Simulation summary

At the DFT-PBEsol level, MoSSe (space group Pnma) shows a density of states within about 0.4 eV of the Fermi energy of 0.421 states/eV per atom.
At the DFT (r2SCAN) level, neutral V_P (site 1 of 3) in Sr2CuNi3P4 (space group P-4m2) (30-atom simulation cell) shows a density of states within about 0.4 eV of the Fermi energy of 0.483 states/eV per atom.
According to DFT (LDA), Pd_Ta in L12 TaCo3 (space group Pm-3m) (sublattice concentration 1/8) has a density of states within about 0.4 eV of the Fermi energy of 1.351 states/eV per atom, a M_tot per cell of 0.015 Bohr magnetons and a largest single-site spin moment (m_max) of 0.001 Bohr magnetons.
At the r2SCAN+rVV10 level, ordered VS0.5Se1.5 (space group Pmn2_1) shows a density of states within about 0.4 eV of the Fermi energy of 0.495 states/eV per atom, a spin polarization near E_F of 74.12 % and a largest single-site spin moment (m_max) of 1.311 Bohr magnetons.
At the hybrid DFT (HSE06) level, Sc4SiAsS2 (space group P2/m) shows a density of states within about 0.4 eV of the Fermi energy of 0.219 states/eV per atom.
According to DFT (r2SCAN), Ga substituting for Zn (site 3 of 3) in Ba2PdZn4Ge3 (space group C222) (1 in 12) has a density of states within about 0.4 eV of the Fermi energy of 0.275 states/eV per atom.
At the LAK level, CuPdAu2Ni2Sn4 (space group P3m1) (superlattice with 1/1 periodicity) shows a density of states within about 0.4 eV of the Fermi energy of 0.299 states/eV per atom.
At the DFT (LDA) level, V2SiGe (space group P21) shows a density of states within about 0.4 eV of the Fermi energy of 0.646 states/eV per atom.